First-principles data

DFT-r2SCAN predicts that ReSm3O7 [No. 38] has an rms vibrational amplitude of samarium along a single axis at T = 298 K of 0.073 Å, an rms vibrational amplitude of rhenium along a single axis at T = 298 K of 0.060 Å and an rms vibrational amplitude of oxygen along a single axis at T = 298 K of 0.095 Å.
DFT-r2SCAN predicts that Si7C [No. 215] has an rms vibrational amplitude of silicon along a single axis at T = 298 K of 0.073 Å and an rms vibrational amplitude of carbon along a single axis at T = 298 K of 0.073 Å.
r2SCAN+rVV10 gives OsCl4 [No. 65] an rms vibrational amplitude of osmium along a single axis at T = 298 K of 0.112 Å and an rms vibrational amplitude of chlorine along a single axis at T = 298 K of 0.143 Å.
DFT-r2SCAN gives apatite-type Sr10P6O24S an rms vibrational amplitude of strontium along a single axis at T = 298 K of 0.093 Å, an rms vibrational amplitude of phosphorus along a single axis at T = 298 K of 0.078 Å, an rms vibrational amplitude of oxygen along a single axis at T = 298 K of 0.116 Å and an rms vibrational amplitude of sulfur along a single axis at T = 298 K of 0.098 Å.
DFT-r2SCAN predicts that ZnYF5 [No. 15] has an rms vibrational amplitude of yttrium along a single axis at T = 298 K of 0.078 Å, an rms vibrational amplitude of zinc along a single axis at T = 298 K of 0.085 Å and an rms vibrational amplitude of fluorine along a single axis at T = 298 K of 0.137 Å.
DFT-r2SCAN predicts that α-ZrS2O8 has an rms vibrational amplitude of zirconium along a single axis at T = 298 K of 0.070 Å, an rms vibrational amplitude of sulfur along a single axis at T = 298 K of 0.073 Å and an rms vibrational amplitude of oxygen along a single axis at T = 298 K of 0.115 Å.
r2SCAN+U gives NiAg2O2 [No. 166] an rms vibrational amplitude of silver along a single axis at T = 298 K of 0.095 Å, an rms vibrational amplitude of nickel along a single axis at T = 298 K of 0.072 Å and an rms vibrational amplitude of oxygen along a single axis at T = 298 K of 0.107 Å.
r2SCAN+U predicts that GaInMnF6 [No. 149] has an rms vibrational amplitude of manganese along a single axis at T = 298 K of 0.146 Å, an rms vibrational amplitude of indium along a single axis at T = 298 K of 0.187 Å, an rms vibrational amplitude of gallium along a single axis at T = 298 K of 0.137 Å and an rms vibrational amplitude of fluorine along a single axis at T = 298 K of 0.174 Å.
DFT-r2SCAN predicts that SrMg2Pd [Cmcm] has an rms vibrational amplitude of strontium along a single axis at T = 298 K of 0.118 Å, an rms vibrational amplitude of magnesium along a single axis at T = 298 K of 0.120 Å and an rms vibrational amplitude of palladium along a single axis at T = 298 K of 0.115 Å.
r2SCAN+rVV10 gives Ba4OCl6 [No. 186] an rms vibrational amplitude of barium along a single axis at T = 298 K of 0.121 Å, an rms vibrational amplitude of oxygen along a single axis at T = 298 K of 0.116 Å and an rms vibrational amplitude of chlorine along a single axis at T = 298 K of 0.143 Å.
r2SCAN+U predicts that BaMnPO4F2 [No. 14] has an rms vibrational amplitude of barium along a single axis at T = 298 K of 0.099 Å, an rms vibrational amplitude of manganese along a single axis at T = 298 K of 0.078 Å, an rms vibrational amplitude of phosphorus along a single axis at T = 298 K of 0.081 Å, an rms vibrational amplitude of oxygen along a single axis at T = 298 K of 0.108 Å and an rms vibrational amplitude of fluorine along a single axis at T = 298 K of 0.114 Å.
r2SCAN+rVV10 predicts that Pb2Bi2Te5 [P-3m1] has an rms vibrational amplitude of lead along a single axis at T = 298 K of 0.146 Å, an rms vibrational amplitude of bismuth along a single axis at T = 298 K of 0.121 Å and an rms vibrational amplitude of tellurium along a single axis at T = 298 K of 0.126 Å.
DFT-r2SCAN gives Nb5Ge3 [I4/mcm] an rms vibrational amplitude of niobium along a single axis at T = 298 K of 0.061 Å and an rms vibrational amplitude of germanium along a single axis at T = 298 K of 0.066 Å.
DFT-r2SCAN predicts that Ca10P6O24S [No. 147] has an rms vibrational amplitude of calcium along a single axis at T = 298 K of 0.092 Å, an rms vibrational amplitude of phosphorus along a single axis at T = 298 K of 0.074 Å, an rms vibrational amplitude of oxygen along a single axis at T = 298 K of 0.108 Å and an rms vibrational amplitude of sulfur along a single axis at T = 298 K of 0.096 Å.